Calculated properties

rhombohedral elemental antimony (space group No. 166), ε_biax = -3% in the (101̄0) plane
functional: HSE12s
lowest optical-branch frequency at the BZ center (negative for an imaginary mode): 99.65 cm-1

CsRbLi2Sn2S4 (space group Cm)
functional: HSE06
remark: doubtful: it relaxed to a cell whose proportions differ from the given one's by over 8%
lowest optical-branch frequency at the BZ center (negative for an imaginary mode): 26.99 cm-1

half-Heusler GePtTi (space group No. 216), +2% [001] uniaxial strain, lateral dimensions fixed
functional: PBEsol
lowest optical-branch frequency at the BZ center (negative for an imaginary mode): 189.5 cm-1

Li₂BeSn intermetallic (space group No. 216)
functional: SevenNet-0 (machine-learned potential)
lowest optical-branch frequency at the BZ center (negative for an imaginary mode): 187.0 cm-1

lithium calcium silver bromide LiCa₂AgBr₆ (space group No. 146)
functional: r2SCAN
lowest optical-branch frequency at the BZ center (negative for an imaginary mode): 44.80 cm-1
⟨ε∞⟩: 3.318
direction-averaged n(0): 1.822
signed birefringence (nε − nω): -0.002

Sr₄Sc₄In₃Ga intermetallic (space group No. 107), -1% [110] uniaxial strain
functional: r2SCAN
lowest optical-branch frequency at the BZ center (negative for an imaginary mode): 62.37 cm-1

Mg₃S₅Se₂Zn₄ (space group No. 160), under +2.4% shear between [0001] and [112̄0]
functional: PBEsol
lowest optical-branch frequency at the BZ center (negative for an imaginary mode): 26.63 cm-1

hafnium zirconium tin selenide HfZrSnSe₆ (space group No. 149), ε_biax = -1.5% in the (0001) plane
functional: PET-OMat-S+D3(BJ) (machine-learned potential)
lowest optical-branch frequency at the BZ center (negative for an imaginary mode): 43.61 cm-1

Al₂As₅Ga₄Sb (space group No. 156)
functional: HSE06
lowest optical-branch frequency at the BZ center (negative for an imaginary mode): 38.06 cm-1

Cs4SiGeS6 (space group Cm), at 8 GPa
functional: HSE06
lowest optical-branch frequency at the BZ center (negative for an imaginary mode): 14.67 cm-1

θ-tantalum(III) nitride (space group No. 187)
functional: r2SCAN
lowest optical-branch frequency at the BZ center (negative for an imaginary mode): 529.9 cm-1

O₆SbScZn₂ (space group No. 146), +2.4% [0001] uniaxial strain
functional: r2SCAN
lowest optical-branch frequency at the BZ center (negative for an imaginary mode): 94.60 cm-1
⟨ε∞⟩: 4.234
direction-averaged n(0): 2.058
signed birefringence (nε − nω): -0.009